Calculated properties

When scandium zirconium phosphide (ScZrP2) (R-3m) is calculated with PBEsol, the conventional cell volume (hexagonal axes) is 215.1 Å³ and the number of formula units Z is 3.
We ran r2SCAN on the W-Pt-Cu compound WPt2Cu (Cmmm) and found that its unit cell volume (Z = 2) is 114.9 Å³.
We ran PBE+D3(BJ) on MgSnO2 (Imma) and found that its volume of the unit cell (Z = 4) is 261.7 Å³ and its volume per atom is 16.36 Å³.
We ran optB88-vdW on the La-Ni-Al compound LaNiAl (P4/nmm) and found that its unit cell volume is 119.6 Å³ and its number of atoms in the cell is 6.